Simulation summary

* cubic SrTiO3: PET-MAD-S 1.6 (machine-learned potential) unit cell volume (5 atoms) 59.58 Å³
* FeGa4 (space group P4/mmm, No. 123): r2SCAN (remark: doubtful) volume of the conventional unit cell 85.13 Å³, number of formula units Z 1
* Zn3In2Ge3N8 (space group Pc, No. 7): r2SCAN conventional cell volume 394.9 Å³, number of formula units Z 2
* TiPd2Pt5 (space group Pbam, No. 55): r2SCAN unit cell volume (Z = 2) 241.4 Å³